Compound	Symmetry	Functional	Remark	Result
Ba4SiBr4	C2/m	DFT-PBEsol	-	unit cell volume 755.3 Å³; number of formula units Z 2
orthorhombic La₂Pt	Pnma, #62	DFT-PBEsol	-	unit cell volume (12 atoms) 329.4 Å³; volume per atom 27.45 Å³
trigonal ZrVMo	P3m1, #156	DFT-HSE06	-	unit cell volume (3 atoms) 50.57 Å³; volume per atom 16.86 Å³
orthorhombic calcium ruthenium trioxide	Pnma, #62	MACE-MPA-0 (machine-learned potential)	-	unit cell volume 234.0 Å³; number of atoms in the cell 20
orthorhombic Sr₂LiAgIn₄Pb₂	Amm2, #38	DFT-HSE06	-	unit cell volume (20 atoms) 557.3 Å³; volume per atom 27.86 Å³
rhombohedral Ru₃NiSi₈	R3̄m, #166	PET-OMat-S (machine-learned potential)	-	unit cell volume (hexagonal axes) 532.4 Å³; number of formula units Z 3
orthorhombic Ga₃PAsSb	Imm2, #44	DFT-PBEsol	-	unit cell volume (Z = 2) 283.1 Å³; volume per atom 23.59 Å³
ScAg2Sn	P3m1	DFT-r2SCAN	-	unit cell volume (12 atoms) 242.9 Å³
orthorhombic TaMo₆Cr	Cmmm, #65	DFT-r2SCAN	-	unit cell volume 246.9 Å³; number of atoms in the cell 16
hexagonal Ti₄PbC₃	P6₃/mmc, #194	GFN1-xTB (tight binding)	-	unit cell volume (Z = 2) 194.7 Å³
monoclinic gallium nitride	C2/m, #12	DFT-PBEsol	doubtful: it relaxed to a cell whose proportions differ from the given one's by over 8%	unit cell volume (Z = 4) 94.91 Å³
orthorhombic KLu₂F₇	Cmmm, #65	DFT-r2SCAN	-	unit cell volume (Z = 2) 324.8 Å³; volume per atom 16.24 Å³
tetragonal perovskite strontium stannate	-	PET-MAD-S 1.6 (machine-learned potential)	-	unit cell volume (Z = 4) 265.1 Å³
ZnIr	Pm-3m	DFT-PBEsol	-	unit cell volume 26.87 Å³; number of formula units Z 1
tetragonal Zr₃Ni₄Bi₂Sb₂	I4̄2m, #121	DFT-HSE06	-	unit cell volume (22 atoms) 451.2 Å³
tetragonal PbVO₃	P4mm, #99	r²SCAN+rVV10	-	unit cell volume (Z = 1) 65.95 Å³
monoclinic MgSbSeSI	C2/m, #12	r²SCAN+SOC	-	unit cell volume (Z = 4) 537.9 Å³
orthorhombic Y₅HfZn₆	Immm, #71	DFT-r2SCAN	-	unit cell volume 518.8 Å³; number of atoms in the cell 24
tetragonal CaHfPt₂	P4/mmm, #123	DFT-PBEsol	-	unit cell volume 78.28 Å³; number of formula units Z 1
orthorhombic Sb₂GeO₅	Cmc2₁, #36	DFT-r2SCAN	-	unit cell volume (32 atoms) 459.3 Å³; volume per atom 14.35 Å³
tetragonal CaFe₄Ni₈	I4/mmm, #139	DFT-r2SCAN	-	unit cell volume 318.2 Å³; number of formula units Z 2
orthorhombic V₃C	Pnma, #62	GFN1-xTB (tight binding)	doubtful: it relaxed to a cell whose proportions differ from the given one's by over 8%	unit cell volume (16 atoms) 185.4 Å³
monoclinic Bi₂Br₅Cl	Pm, #6	r²SCAN+rVV10	-	unit cell volume 275.0 Å³; number of formula units Z 1
cubic OsGa	Pm3̄m, #221	MS-PBEl	-	unit cell volume 27.38 Å³; number of formula units Z 1
orthorhombic Li₂SiS₃	Cmc2₁, #36	DFT-PBEsol	-	unit cell volume 461.8 Å³; number of atoms in the cell 24; volume per atom 19.24 Å³
tetragonal tantalum tetratelluride	P4/mcc, #124	DFT-PBEsol	-	unit cell volume 285.1 Å³; number of atoms in the cell 10
Na2CdSiS2Se2	Fmm2	PET-OMAD-S (machine-learned potential)	-	unit cell volume 825.0 Å³; number of atoms in the cell 32
rhombohedral ordered Cd₀.₇₅Hg₀.₂₅Se	R3m, #160	optB88-vdW	-	unit cell volume (hexagonal axes) 714.9 Å³; number of atoms in the cell 24
monoclinic Fe₄F₁₃	C2, #5	r²SCAN+U	-	unit cell volume (34 atoms) 449.8 Å³; volume per atom 13.23 Å³
monoclinic Li₂MgSnS₄	Pc, #7	SevenNet-0 (machine-learned potential)	-	unit cell volume 365.9 Å³; number of formula units Z 2
orthorhombic KLiO	Cmce, #64	DFT-HSE06	-	unit cell volume (Z = 8) 353.5 Å³
LaNi2Si	R-3m	HISS	-	unit cell volume (hexagonal axes) 206.2 Å³; number of formula units Z 3; volume per atom 17.18 Å³